Computed values

Crystal & System & Method & Remark & Highest stable charge state q_max [e] & q_min (most negative stable charge) [e] \\
\hline
tetragonal rutile O2Sn & zinc substitutional on tin paired with a niobium substitutional on tin & HSE06 & shallow levels aren't counted & 1 & -1 \\